SrMg2Al2N4 [Cm] by r2SCAN meta-GGA -> unit cell volume (Z = 2) 221.6 Å³
AlGeSe [R-3m] by r2SCAN+D4 -> unit cell volume (hexagonal axes, Z = 6) 437.6 Å³